Computed values

At the r2SCAN+rVV10 shifted to the HSE06 gap level, Sr4GeS5 in I4 shows a threshold energy for direct absorption of 1 per micrometer of 3.66 eV, a calculated onset–gap separation (E_onset − E_gap) of 0.49 eV, a threshold energy for direct absorption of 10 per micrometer of 3.70 eV, a linear absorption coefficient (direct transitions, 589 nm) of 0.00 per μm and a photovoltaic efficiency limit of a 0.5 μm film from direct optical transitions of 0.7 %.
According to r2SCAN+rVV10, RbInTe2 in I4/mcm, #140 has a ⟨V_Bader⟩(Rb) of 27.4 Å³, a ⟨V_Bader⟩(In) of 23.2 Å³ and a ⟨V_Bader⟩(Te) of 46.5 Å³.
According to r2SCAN+rVV10 with HSE06 band edges, the fcc Au(111)/paraelectric BaAl2O4(0001) interface (remark: this method failed a lab check: a barrier's change between two metals on one substrate) has an n-SBH of 2.86 eV and a p-SBH of 2.77 eV.
According to r²SCAN, MoMn2B4 in Immm, #71 has a reflectivity for light of wavelength 450 nm of 52 %, a reflectivity for light of wavelength 550 nm of 54 %, a reflectivity for light of wavelength 633 nm of 54 % and a reflectivity for light of wavelength 650 nm of 54 %.
At the r²SCAN level, CsMg4PAs2 in P4/mmm, #123 (-1% biaxial strain parallel to (100)) shows a lowest q = 0 optical phonon frequency ν_opt (minus sign if imaginary) of 45.10 cm^-1, an average ε_∞ of 6.277 and an orientationally averaged refractive index in the long-wavelength limit of 2.506.
According to r2SCAN+rVV10, PaHIBr in R3m, #160 has a net magnetization of 0.23 T and a Fermi-level spin polarization of 100 %.
According to r²SCAN, Y4ZnSeS2 in P2/m, #10 has a density of electronic states at ε_F of 0.36 per eV per atom.
At the r²SCAN level, Y6PtSn2 in P-62m, #189 shows a D(E_F) with spin-orbit interaction of 0.61 per eV per atom.
According to r2SCAN+rVV10, Ba2CaAu3Bi4 in P-4m2, #115 has an ε_2^inter(3 eV) of 13 and an ε_2^inter(5 eV) of 6.2.
According to r²SCAN, NdIr4B4 in P42/n, #86 has a G-modulus of 86.9 GPa, a Young's modulus of elasticity of 233 GPa, a Poisson ratio (ν) of 0.34, a density ρ of 13.6 g/cm3, a bulk modulus of elasticity of 245 GPa and an elastic anisotropy index Aᵁ of 0.31.
According to r²SCAN, Ho4Ni13C4 in Cmmm has an electron occupation of the 5d subshell per holmium atom of 2.2, a centre of gravity of the occupied Ho 5d states with respect to the Fermi energy of -2.94 eV, an electron occupation of the 3d subshell per nickel atom of 8.8, a centre of gravity of the occupied Ni 3d states with respect to the Fermi energy of -2.18 eV, an electron occupation of the 2p subshell per carbon atom of 3.5 and a centre of gravity of the occupied C 2p states with respect to the Fermi energy of -5.65 eV.
At the r²SCAN level, BaIr3Zn2 in P6/mmm, #191 shows a ⟨V_Bader⟩(Ba) of 22.1 Å³, a ⟨V_Bader⟩(Ir) of 20.9 Å³ and a ⟨V_Bader⟩(Zn) of 11.8 Å³.
At the r2SCAN+rVV10 level, the neutral Y vacancy in Sr2YGaTe5 in Cmc21, #36 (under yttrium-rich conditions) shows an unrelaxed formation energy E_f of 7.00 eV and a total magnetic moment change ΔM of 1 μB.
At the HSE level, Mg2Pb2SSe3 in P3m1, #156 shows a calculated energy band gap of 1.97 eV.
According to r2SCAN+U, Cu11Mg4O15 in Pmm2, #25 has a magnetization M of 0.00 Bohr magnetons per atom.
According to HSE, WTeBr9 in P21/m, #11 has a calculated smallest direct gap of 1.11 eV.